Simulation summary

Within DFT-LDA, Ruddlesden-Popper strontium orthotitanate [I4/mmm] (+1.5% biaxial strain parallel to (001)) is found to have a hole effective mass (harmonic mean over directions) of 1.504 m_e.

Within HSE06 hybrid DFT, rutile SnO2 [P42/mnm] is found to have a hole effective mass (harmonic mean over directions) of 1.396 m_e.

rhombohedral RhScAl2S6 [R-3] was studied in HSE06 hybrid DFT (remark: doubtful), where its hole effective mass (harmonic mean over directions) equals 1.289 m_e.

orthorhombic Zn3S2Te [Imm2] was studied in GGA-PBEsol, where its hole effective mass (harmonic mean over directions) equals 0.484 m_e, its polycrystalline shear modulus in the Voigt-Reuss-Hill approximation equals 30.44 GPa, its modulus of elasticity (Hill average) equals 79.28 GPa, its polycrystalline Poisson's ratio ν (Hill average) equals 0.302 and its longitudinal acoustic velocity (polycrystalline average) equals 4.672 km/s.

trigonal Cd5ZnSe3Te3 [P3m1] was studied in GGA-PBEsol (remark: doubtful: the gap is so narrow that the bands may be inverted), where its hole effective mass (harmonic mean over directions) equals 0.132 m_e.

Within r2SCAN+D3(BJ), rhombohedral CaMgSbI [R-3m] is found to have a hole effective mass (harmonic mean over directions) of 0.454 m_e.

Within GGA-PBEsol, triclinic Mg4TiSnO8 [P-1] (-1.5% biaxial strain parallel to (001), zero out-of-plane strain) (remark: doubtful) is found to have a hole effective mass (harmonic mean over directions) of 2.071 m_e.

Within TASK, hexagonal Li2NbVS4 [P-6m2] is found to have a hole effective mass (harmonic mean over directions) of 0.742 m_e.

delafossite copper gallium oxide was studied in r2SCAN meta-GGA (remark: doubtful: two programs disagree under PBEsol), where its hole effective mass (harmonic mean over directions) equals 1.911 m_e.

monoclinic BaSrRu2Te2O12 [C2] was studied in r2SCAN+rVV10, where its hole effective mass (harmonic mean over directions) equals 1.992 m_e, its largest atomic spin magnetic moment equals 1.279 μB and its energy relative to the composition-weighted average of SrRuTeO6 and BaRuTeO6 in their P312 forms equals 7.247 meV/atom.

Within r2SCAN meta-GGA, rhombohedral GaAl4P2As3 [R3m] ([11-20]–[0001] shear strain: +3.6%) is found to have a hole effective mass (harmonic mean over directions) of 0.267 m_e, an energy difference ΔE with respect to the unstrained lattice of 3.786 meV/atom and a shearing stress (τ) of 1.537 GPa.

rhombohedral BiAs3S2Te4 [R3m] was studied in r2SCAN+D3(BJ), where its hole effective mass (harmonic mean over directions) equals 0.236 m_e.

Within r2SCAN+D3(BJ), rhombohedral Sr3Bi2Se6 [R-3m] is found to have a hole effective mass (harmonic mean over directions) of 0.658 m_e.

cubic neon [Im-3m] (+3% biaxial strain parallel to (001), zero out-of-plane strain) was studied in DFT-LDA (remark: doubtful), where its hole effective mass (harmonic mean over directions) equals 4.066 m_e.

C2H6N10O2 [P-1] (+2% biaxial strain in the (001) plane) was studied in r2SCAN+D3(BJ) (remark: doubtful), where its hole effective mass (harmonic mean over directions) equals 6.711 m_e.

Within r2SCAN meta-GGA, tetragonal FrCsPtH2 [P4/nmm] (4/4 superlattice) (remark: doubtful) is found to have a hole effective mass (harmonic mean over directions) of 2.618 m_e.

Cd2AlNO2 [Cmc21] was studied in MS1 (remark: doubtful), where its hole effective mass (harmonic mean over directions) equals 2.504 m_e.

Within HSE06 hybrid DFT, monoclinic calcium pyrovanadate [C2/m] (remark: doubtful) is found to have a hole effective mass (harmonic mean over directions) of 3.995 m_e.

Within LAK, tetragonal FrRb2TaTe4 [I-42m] is found to have a hole effective mass (harmonic mean over directions) of 0.906 m_e.

Within r2SCAN meta-GGA, monoclinic In3GaSe2S2 [Pm] is found to have a hole effective mass (harmonic mean over directions) of 0.408 m_e.

Within r2SCAN+rVV10, trigonal W2CrS4Se2 [P3m1] is found to have a hole effective mass (harmonic mean over directions) of 0.999 m_e.

Within GGA-PBEsol, monoclinic Ag6AsPS8 [Pm] (same cell size and shape as Ag6AsPSe8) is found to have a hole effective mass (harmonic mean over directions) of 0.936 m_e.

Within HSE06+D3, cubic monosilane [I-43m] (-2.4% biaxial strain parallel to (111)) (remark: doubtful) is found to have a hole effective mass (harmonic mean over directions) of 1.350 m_e.

Within DFT-LDA, orthorhombic Pb4SnSe2Te3 [Imm2] (remark: doubtful: the gap is so narrow that the bands may be inverted) is found to have a hole effective mass (harmonic mean over directions) of 0.084 m_e.